r²SCAN+U shifted to the HSE06 gap predicts that Mn1 Na1 O4 V1 (Cmcm, no. 63) has a photon energy at which the direct absorption coefficient reaches 1 μm⁻¹ of 3.82 eV, a calculated excess of the optical onset over the energy gap of 0.03 eV, a photon energy at which the direct absorption coefficient reaches 10 μm⁻¹ of 3.85 eV, an absorption coefficient at 589 nm from direct transitions of 0.00 per μm and an ideal solar conversion efficiency of a 0.5 micron thick PV cell without phonon-assisted absorption of 0.2 %. HSE06 predicts that La1 Li2 O2 Pr1 Te2 (P4mm, no. 99) (remark: 4f levels left out) has a calculated minimum vertical gap between the valence and conduction bands of 3.05 eV, a calculated E_g (with SOC) of 2.48 eV and a calculated direct band gap with SOC of 2.79 eV. r²SCAN+rVV10 with HSE06 band edges gives a substitutional Pr impurity at the In site in In2MoO10Te2 (No. 14) (site 4e at 0.03 0.21 0.19) (remark: 4f levels left out) a charge-state transition level (2+/0) referenced to the VBM of 1.34 eV and a charge-state transition level (2+/0) under the CBM of 2.58 eV. PET-OMAD-S (machine-learned potential) gives Nb4Au (Fmmm) a lowest Γ-point phonon frequency excluding acoustic modes (imaginary reported as negative) of 37.99 cm⁻¹. r²SCAN+U predicts that Al1 K1 Mn3 O8 (Cm, no. 8) has a hole effective mass along b of 10 m0 and a m_h* (⊥ ab plane) of 15 m0. PBEsol gives Heusler Fe₂TiAl a density ρ of 6.49 g/cm^3, an energy above the convex hull of competing phases of -43 meV per atom and a Fermi-level density of states of 0.87 per eV per atom. Stillinger-Weber (force field) gives Cd3Zn3S2Se4 (P3m1) (+0.8% uniaxial strain along [1-100]) a lowest Γ-point phonon frequency excluding acoustic modes (imaginary reported as negative) of 36.31 cm⁻¹. r²SCAN and HSE06 gives Ir1 Mg1 O6 Sr2 (I4/m, no. 87) a high-frequency dielectric constant of 5.20, a phonon contribution to the static permittivity of 13.0, an index of refraction of 2.28, a refractive index anisotropy (Δn) of 0.035, a reflectance R (hν < E_g) of 0.152 and an electronic part of the polarisability (α_el) of 17.0 Å³ per formula unit.